TaRuAl2 (I-4m2) / DFT-PBEsol / ⟨ρλ⟩ (orientational average): 13.85 10⁻¹⁶ Ω m² / product of resistivity and electron mean free path in the ab plane: 28.25 10⁻¹⁶ Ω m² / out-of-plane (c-axis) ρλ product: 6.856 10⁻¹⁶ Ω m² / ν_VRH: 0.347 / speed of sound (longitudinal, polycrystalline): 5.423 km s⁻¹ / transverse acoustic velocity vT in polycrystalline form: 2.625 km s⁻¹
AgF6FeRb2 (Fm-3m) / DFT-PBE / crystallographic density Dx: 4.33 g/cc / decomposition energy ΔEd (compound minus competing phases): -10 meV atom⁻¹ / cohesion energy: 3.84 eV per atom
dolomite-type B2O6SnSr (R-3) / PET-OMAD / isochore slope dP/dT at 300 K computed with a machine-learned force field: 0.14 MPa/K
SmTm (Fd-3m) / DFT-r2SCAN (remark: 4f moments left out) / net magnetization: 0.00 μ_B/atom